Simulation summary

r2SCAN run on Hf2Pd3 (Cmcm) finished: shortest Hf–Pd bond length = 2.73 Å
r2SCAN+rVV10 run on C32H30Cl4N4O4 (P-1) finished: shortest H–O bond length = 1.06 Å, shortest C–H bond length = 1.08 Å, shortest C–O bond length = 1.22 Å, shortest C–N bond length = 1.34 Å, nearest-neighbour spacing d(C–C) = 1.39 Å, shortest C–Cl bond length = 1.73 Å
r2SCAN run on CsCl-type YAg finished: shortest Y–Ag bond length = 3.14 Å
r2SCAN run on Sc2Co5SnSi2 (P4/mbm) finished: shortest Co–Si bond length = 2.23 Å, shortest Co–Sn bond length = 2.65 Å, shortest Sc–Si bond length = 2.68 Å
r2SCAN run on BaNiAuP (P4/nmm) finished: shortest Ni–P bond length = 2.25 Å, nearest-neighbour spacing d(Au–Au) = 2.77 Å, shortest Ba–P bond length = 3.27 Å
r2SCAN+rVV10 run on GaBr2 (Pnna) finished: shortest Ga–Br bond length = 2.34 Å
r2SCAN run on La2Zn2Si (C2/m) finished: nearest-neighbour spacing d(Zn–Zn) = 2.43 Å, shortest Zn–Si bond length = 2.45 Å, shortest La–Si bond length = 3.17 Å, shortest La–Zn bond length = 3.17 Å
r2SCAN run on Mn2Co3Ge (Cmmm) finished: shortest Co–Ge bond length = 2.41 Å, shortest Mn–Co bond length = 2.46 Å
r2SCAN run on CaAgO2 (C2/m) finished: shortest Ag–O bond length = 2.08 Å, shortest Ca–O bond length = 2.35 Å
r2SCAN run on HoIn (Pm-3m) finished: shortest Ho–In bond length = 3.22 Å
r2SCAN run on NaAcW2O8 (I-4) finished: shortest W–O bond length = 1.78 Å, shortest Ac–O bond length = 2.56 Å, shortest Na–O bond length = 2.56 Å
r2SCAN+rVV10 run on La4BiSb3 (I4/mmm) finished: shortest La–Sb bond length = 3.25 Å, shortest La–Bi bond length = 3.28 Å
r2SCAN run on Hf3CoB7 (Cmcm) finished: nearest-neighbour spacing d(B–B) = 1.73 Å, shortest Co–B bond length = 2.19 Å, shortest Hf–B bond length = 2.44 Å
r2SCAN run on Ca2CuFeO3Se (P4/nmm) finished: shortest Fe–O bond length = 1.88 Å, shortest Ca–O bond length = 2.22 Å, shortest Cu–Se bond length = 2.49 Å
r2SCAN run on TlAgSnS3 (Pnma) finished: shortest Ag–S bond length = 2.43 Å, shortest Sn–S bond length = 2.50 Å, shortest Tl–S bond length = 3.01 Å
r2SCAN+U run on Li4Cu3AcF12 (Im-3) finished: shortest Cu–F bond length = 1.98 Å, shortest Li–F bond length = 2.00 Å, shortest Ac–F bond length = 2.63 Å
r2SCAN run on HfZrCo (Fmmm) finished: shortest Hf–Co bond length = 2.69 Å, shortest Zr–Co bond length = 2.71 Å
r2SCAN run on NaCuO (I4/mmm) finished: shortest Cu–O bond length = 1.82 Å, shortest Na–O bond length = 2.35 Å
r2SCAN run on Ti5AlSb3 (P63/mcm) finished: shortest Ti–Al bond length = 2.63 Å, nearest-neighbour spacing d(Ti–Ti) = 2.75 Å, shortest Ti–Sb bond length = 2.81 Å
r2SCAN+rVV10 run on Na3CmI6 (C2) finished: nearest-neighbour distance d(Cm–I) = 3.09 Å, shortest Na–I bond length = 3.15 Å
r2SCAN run on Ba2H3I (P-3m1) finished: shortest Ba–H bond length = 2.63 Å, nearest-neighbour spacing d(H–H) = 2.85 Å, shortest Ba–I bond length = 3.65 Å
r2SCAN run on CaLa4Mg (P4/mmm) finished: shortest La–Mg bond length = 3.48 Å, nearest-neighbour spacing d(La–La) = 3.70 Å, nearest-neighbour spacing d(Ca–Ca) = 3.84 Å
r2SCAN+U+rVV10 run on RbKV2Br8 (R-3) finished: shortest V–Br bond length = 2.37 Å, shortest K–Br bond length = 3.28 Å, shortest Rb–Br bond length = 3.67 Å
r2SCAN+U run on LaCoSeO6 (P312) finished: shortest Se–O bond length = 1.80 Å, shortest Co–O bond length = 1.90 Å, shortest La–O bond length = 2.43 Å